Simulation summary

compound; theory; remark; inverse interface capacitance with relaxed ions [m²/F]; added equivalent oxide thickness with relaxed ions [Å]
Fd-3m MgAl2O4(110) on Pm-3m FeCo(110); r²SCAN+rVV10; "an idealized interface; this method failed its lab check"; -0.2; -0.1
Fd-3m La2Zr2O7(110) on Fm-3m Al(110); r²SCAN+rVV10; "an idealized interface; this method failed its lab check"; 0.7; 0.2
P42/mnm TiO2(100) on P-6m2 WC(10-10); r²SCAN+rVV10; "it rests on a soft mode; an idealized interface; this method failed its lab check"; 0.4; 0.1
cubic C (100)/hexagonal MoN (10-10) stack; r²SCAN+rVV10; "an idealized interface; this method failed its lab check"; -1.2; -0.4